crystal	case	theory	remark	upper limit of the stable charge-state range [e]	min. stable charge state [e]
hexagonal GaN	germanium–carbon complex (Ge_Ga–C_Ga)	HSE	shallow levels aren't counted	2	1
4H-SiC	gallium–chlorine complex (Ga_Si–Cl_C)	HSE	shallow levels aren't counted	2	-2